Simulation summary

Q: What does r2SCAN+rVV10 shifted to the HSE06 gap give for C₃₆H₁₆F₁₀O₂ in P1̄, triclinic?
A: The calculated onset above band gap is 0.01 eV, the onset of direct absorption at 10 per μm is 2.43 eV, the direct absorption at 589 nm is 0.00 per μm and the efficiency of an ideal solar cell 0.5 μm thick by direct absorption is 13.8 %.

Task: estimate the r²SCAN result for Pt (platinum) (for T = 300 K).
Answer: median free path (heat carriers) 8.2 nm, median speed (heat carriers) 1.9 km/s and median lifetime (heat carriers) 3.6 ps

Task: estimate the r2SCAN+U result for Sr2YAlCr2O7 in Ima2.
Answer: electron mass (along a) 0.50 m_e, electron mass (along c) 1.4 m_e and electron mass (along b) 1.5 m_e

Q: What does r2SCAN and r2SCAN+rVV10 give for BeCN₂ in Cm, monoclinic (remark: signs depend on the cell's orientation)?
A: The electrons' part of the Pockels coefficient (r42) is -2.86 pm/V, the electrons' part of the Pockels coefficient (r23) is -2.59 pm/V, the electrons' part of the Pockels coefficient (r33) is 1.96 pm/V, the electrons' part of the Pockels coefficient (r11) is -1.65 pm/V, the electrons' part of the Pockels coefficient (r62) is 1.10 pm/V and the electrons' part of the Pockels coefficient (r21) is 0.88 pm/V.

Task: estimate the r²SCAN result for aluminum substituting for tin (Al_Sn) in FrSnBr₃ in Pm3̄m, cubic (25% Al substitution).
Answer: lattice constant a 5.735 Å, mean distance from the doped site to its 6 nearest neighbours 2.668 Å and change in volume per atom -6.019 %

Task: estimate the r²SCAN result for YTiPd₆ in P4/mmm, tetragonal.
Answer: resistivity times mean free path along worst axis 24.5 ×10⁻¹⁶ Ω m²

Q: What does r²SCAN give for SrHg₂In₂ in I4/mmm, tetragonal?
A: The resistivity times mean free path along worst axis is 18.8 ×10⁻¹⁶ Ω m².

Q: What does r2SCAN+rVV10 with HSE06 band edges give for I-43d Bi4Si3O12(110) on R-3 MgTiO3(10-14)?
A: The valence offset (film less substrate) is 1.14 eV and the conduction offset (film less substrate) is 0.710 eV.

Q: What does HSE06 give for a sodium–hydrogen defect pair (Na_Zn–Hᵢ) in cubic zinc(II) sulfide?
A: The binding energy (positive if they attract) (Fermi level at the valence band's top) is 0.94 eV, the binding energy (positive if they attract) (Fermi level at mid-gap) is 0.94 eV, the binding energy (positive if they attract) (Fermi level at the conduction band's bottom) is -0.29 eV and the binding energy (positive if they attract) (between neutral defects) is 3.66 eV.

Q: What does r²SCAN give for BaCa₂OsO₆(O₂) in P1̄, triclinic?
A: The nearest neighbours (O–O) is 1.50 Å, the nearest neighbours (Os–O) is 1.83 Å, the nearest neighbours (Ca–O) is 2.25 Å and the nearest neighbours (Ba–O) is 2.83 Å.

Task: estimate the r2SCAN+U+rVV10 result for V₃As₂O₉ in P4bm, tetragonal (for T = 300 K).
Answer: frequency below which heat is carried in 100 nm grains (50%) 72 cm-1 and frequency below which heat is carried in 100 nm grains (90%) 288 cm-1

Task: estimate the DD-RSH-CAM result for niobium substituting for zirconium (Nb_Zr) in CaZrGeO₅ in P1̄, triclinic (Wyck. 1a, frac. coords. 0 0 0).
Answer: transition level above valence band (+1/0) 4.70 eV, transition level below conduction band (+1/0) 2.62 eV, transition level above valence band (-2/-3) 6.96 eV and transition level below conduction band (-2/-3) 0.37 eV